formula; space group; case; method; result
cubic Li₃TlTiS₄; P-43m, no. 215; point defect Nb_Ti; r²SCAN+rVV10 with HSE06 band edges; "N_unpaired (q = +1) 0.00; N_unpaired (q = 0) 1; N_unpaired (q = -1) 2"
Ba3ZnSb2O9; P63/mmc; at 300 K; r2SCAN; "force from third-order IFCs as % of that from second-order IFCs at classical thermal displacements 16; % of heat-carrying phonon scattering from 4ph processes 21; coherence contribution to lattice thermal conductivity in percent 23"
Ca2SnAs2; P4/mbm; -; r²SCAN+rVV10; density of states at the Fermi energy 0.60 per eV per atom
orthorhombic Zr₇Co₂Au₂; Imm2, no. 44; -; r2SCAN; "ε″ (interband, 3 eV) 15; ε″ (interband, 5 eV) 7.8"